According to r2SCAN, Ga4InMgS8 (F-43m) has a lowest Γ-point phonon frequency excluding acoustic modes (imaginary reported as negative) of 69.94 cm^-1.